Simulation summary

## V2CoRu3GeAs (No. 25)
PBEsol results
atomic volume: 12.9 Å^3/atom

## Ti2CoAl3 (No. 166), at p = 4 GPa
optB88-vdW results
atomic volume: 14.3 Å^3/atom

## NbIr2 (No. 227)
r²SCAN-L results
atomic volume: 16.2 Å^3/atom

## LaIr2B2 (Fddd)
r2SCAN results
atomic volume: 15.3 Å^3/atom

## V3Br8 (No. 166)
r²SCAN+U+rVV10 results
atomic volume: 26.7 Å^3/atom

## RbPt2Cd3 (No. 191)
r2SCAN results
atomic volume: 24.7 Å^3/atom

## Nb4AlSn (No. 97)
PBEsol results
atomic volume: 18.2 Å^3/atom

## Sr2Y4Cu2Fe2O13 (No. 15)
r²SCAN+U results
atomic volume: 12.8 Å^3/atom